DFT results

Calculations on CsRbNb2O6 (Amm2, no. 38) with r2SCAN+rVV10 yield a net moment of 0.00 μB per formula unit.
With LDA, we obtain for Co5Ni2In11 (P1, no. 1) (remark: the magnetic order is undecided) a total spin moment of 0.00 μB per formula unit.
With r2SCAN+D4, we obtain for LiBiO2(OH)2 (C2/m, no. 12) a magnetic moment of 0.00 μB per formula unit.
Calculations on DyFeO3 (Pnma) with HSEsol (remark: in its own antiferromagnetic order; 4f moments left out) yield a net magnetic moment of 0.00 μB/formula unit.
Calculations on Ni2BO3F (Pnma, no. 62) with PBE+U yield a net moment of 0.00 μB per formula unit.
With r²SCAN, we obtain for IrBe (P-6m2, no. 187) a net magnetic moment of 0.00 μB per formula unit.
With GGA-PBE, we obtain for La2As (I4/mmm, no. 139) a total spin moment per formula unit of 0.00 μB.
With r2SCAN+rVV10, we obtain for TmAuTe2 (C2/m, no. 12) (remark: 4f moments left out) a magnetic moment per formula unit of 0.00 μB.